DFT results

Q: What does DFT (r2SCAN) give for Ta₅B₃ (space group I4/mcm)?
A: The magnetic moment is 0.00 μB per formula unit.

Task: estimate the DFT (r2SCAN) result for LiBaCl₃ (space group Imma).
Answer: magnetic moment 0.00 μB per formula unit